{"compound": "tetragonal Pd4Sn3Sr2Y", "space_group": "#115", "method": "DFT-r2SCAN", "Poisson's ratio": 0.39, "calculated density [g/cm3]": 7.23, "incompressibility K [GPa]": 76.5}
{"compound": "cubic IrMgNiTi", "space_group": "#216", "method": "DFT-r2SCAN", "Poisson's ratio": 0.39, "calculated density [g/cm3]": 9.52, "incompressibility K [GPa]": 168}